crystal, symmetry, system, method, remark, result
CaCo3(CO3)4, P1, -, r2SCAN+U, -, average Bader volume per Ca atom 12.1 Å^3; average Bader volume per Co atom 9.3 Å^3; average Bader volume per C atom 2.9 Å^3; average Bader volume per O atom 12.9 Å^3
Pnma YCrO3(001)/P-43m Cu3TaS4(110) interface, -, -, r2SCAN+rVV10 with HSE06 band edges, -, E_v(film) - E_v(substrate) -0.936 eV; E_c(film) - E_c(substrate) 0.649 eV
Sm2Tc2O7, Fd-3m, -, r2SCAN, -, elastic tensor component C11 318 GPa; elastic tensor component C12 143 GPa; elastic tensor component C44 106 GPa
RbTa22Nb4S4, P4/mmm, -, r2SCAN, -, mean atomic volume 19.1 Å³/atom
sinoite (Si2ON2), -, -, HSE06, -, calculated energy gap 6.60 eV
La2SiP2O2, Ibam, (110) surface, r2SCAN, -, E_surf 0.77 J/m2
4H-SiC, P63mc, Be–F complex (Be(Si)–F(i)), HSE06, the host may rearrange around Be_Si–F_i(+1); Be_Si–F_i can rearrange into a lower defect, total magnetic moment in charge state +1 0 μ_B
Ba2SrGa2, Immm, -, r2SCAN, elastically unstable, density 4.61 g/cc
Zr5Co2Pd, I4/mcm, -, r2SCAN, -, number of electrons in occupied 4d states per Zr atom 3.1; centre of gravity of the occupied Zr 4d states with respect to the Fermi energy -2.00 eV; number of electrons in occupied 3d states per Co atom 7.9; centre of gravity of the occupied Co 3d states with respect to the Fermi energy -2.05 eV; number of electrons in occupied 4d states per Pd atom 9.2; centre of gravity of the occupied Pd 4d states with respect to the Fermi energy -3.79 eV
BeSi2O5, P-1, -, r2SCAN+rVV10, -, net magnetization 0.00 μB per atom
AgAlO2, Pna21, "N on O's site, site 4a at 0.12 0.17 0.44", r2SCAN with HSE06 band edges, -, emission FWHM at room temperature for hole capture in charge state -1 0.44 eV
Nd4Si3S12, R3c, at 300 K, r2SCAN, -, median free path of the heat carriers 4.7 nm; median group speed of heat-conducting phonon modes 1.6 km/s; median lifetime of heat-carrying phonons 3.1 ps